First-principles data

| compound | space group | method | result |
|---|---|---|---|
| CaAc4S7 | Cm | r2SCAN+rVV10 | avg. Bader vol. (Ca) 13.7 Å^3; avg. Bader vol. (Ac) 24.7 Å^3; avg. Bader vol. (S) 32.6 Å^3 |
| ScIr4Sn6 | I-42m | r²SCAN | avg. Bader vol. (Sc) 13.1 Å^3; avg. Bader vol. (Ir) 23.4 Å^3; avg. Bader vol. (Sn) 20.9 Å^3 |
| Ca3GeS4 | Pmm2 | r²SCAN | avg. Bader vol. (Ca) 13.2 Å^3; avg. Bader vol. (Ge) 18.6 Å^3; avg. Bader vol. (S) 30.8 Å^3 |
| Cs2VI2Cl4 | Immm | r2SCAN+U+rVV10 | avg. Bader vol. (Cs) 37.2 Å^3; avg. Bader vol. (V) 9.1 Å^3; avg. Bader vol. (I) 44.9 Å^3; avg. Bader vol. (Cl) 30.6 Å^3 |
| Ba2Ag3Te4 | Cmce | r2SCAN+rVV10 | avg. Bader vol. (Ag) 21.8 Å^3; avg. Bader vol. (Ba) 26.8 Å^3; avg. Bader vol. (Te) 35.7 Å^3 |
| Mg2Ag5Ga | Pbam | r²SCAN | avg. Bader vol. (Mg) 6.0 Å^3; avg. Bader vol. (Ag) 21.6 Å^3; avg. Bader vol. (Ga) 18.2 Å^3 |
| C15H15FN2OS | Cc | r2SCAN+rVV10 | avg. Bader vol. (C) 9.3 Å^3; avg. Bader vol. (H) 5.9 Å^3; avg. Bader vol. (O) 15.6 Å^3; avg. Bader vol. (N) 15.0 Å^3; avg. Bader vol. (S) 26.0 Å^3; avg. Bader vol. (F) 15.2 Å^3 |
| SrZn2In3 | C2/m | r²SCAN | avg. Bader vol. (Sr) 20.8 Å^3; avg. Bader vol. (Zn) 21.5 Å^3; avg. Bader vol. (In) 27.5 Å^3 |
| Ba2Cu3O6 | Fmmm | r²SCAN | avg. Bader vol. (Ba) 23.6 Å^3; avg. Bader vol. (Cu) 11.2 Å^3; avg. Bader vol. (O) 14.5 Å^3 |
| Rb3AcPu2Te6 | C2/m | r2SCAN+rVV10 | avg. Bader vol. (Rb) 30.3 Å^3; avg. Bader vol. (Ac) 27.5 Å^3; avg. Bader vol. (Pu) 23.9 Å^3; avg. Bader vol. (Te) 52.4 Å^3 |
| CuFeCrO4 | P4_122 | r2SCAN+U | avg. Bader vol. (Cu) 10.9 Å^3; avg. Bader vol. (Fe) 7.5 Å^3; avg. Bader vol. (Cr) 7.5 Å^3; avg. Bader vol. (O) 11.7 Å^3 |
| C12H11ClN4O | P-1 | r2SCAN+rVV10 | avg. Bader vol. (C) 9.1 Å^3; avg. Bader vol. (H) 5.8 Å^3; avg. Bader vol. (O) 17.2 Å^3; avg. Bader vol. (N) 15.3 Å^3; avg. Bader vol. (Cl) 28.2 Å^3 |
| Ac6BiO12 | R-3 | r²SCAN | avg. Bader vol. (Bi) 13.7 Å^3; avg. Bader vol. (Ac) 22.4 Å^3; avg. Bader vol. (O) 16.5 Å^3 |
| Sn2I3Br | P-3m1 | r2SCAN+rVV10 | avg. Bader vol. (Sn) 24.8 Å^3; avg. Bader vol. (I) 48.1 Å^3; avg. Bader vol. (Br) 40.0 Å^3 |
| Ba2Ga(OH)7 | C2/c | r²SCAN | avg. Bader vol. (Ba) 24.4 Å^3; avg. Bader vol. (Ga) 7.2 Å^3; avg. Bader vol. (O) 16.1 Å^3; avg. Bader vol. (H) 2.5 Å^3 |
| GdInF6 | Fm-3m | r²SCAN | avg. Bader vol. (Gd) 15.0 Å^3; avg. Bader vol. (In) 11.1 Å^3; avg. Bader vol. (F) 17.7 Å^3 |